DFT-r2SCAN predicts that hexagonal Ca-In compound CaIn2 in #194 has an enthalpy of formation of -0.59 eV per atom.
DFT-PBE gives the (010) surface plane of orthorhombic ordered NiGe0.5Si0.5 in #26 (16.8-Å-thick slab) (remark: doubtful: it includes the strain energy of another functional's geometry) a specific surface energy of 2.04 J/m2.
DFT-r2SCAN predicts that cubic Zr-Ru compound ZrRu3 in #221 has a bulk modulus of 241 GPa.
DFT-PBEsol predicts that CsCl-type ScRu (+1% biaxial strain in (001), no Poisson relaxation) (remark: doubtful: the k-mesh, or the interpolation on it, may be too coarse) has a room-temperature resistivity of 8.6 micro-ohm cm.
time-dependent LDA gives rhombohedral RaTeCl6 in #166 a TDDFT principal electron energy-loss peak position of 21.9 eV.
DFT-PBE gives monoclinic Li-Al compound Li9Al4 in #12 a density of 1.31 g/cm^3, a ΔE vs. competing phases of -3 meV atom⁻¹, an atomization energy per atom of 2.33 eV per atom and a DOS(EF) of 0.24 per eV per atom.
DFT-r2SCAN gives orthorhombic titanium technetium boride Ti2TcB2 in #71 a magnetization M of 0.00 μB/atom.
DFT-r2SCAN gives trigonal barium zinc oxide BaZnO2 in #152 a density of 5.80 g/cm^3 and an atomization energy per atom of 4.56 eV per atom.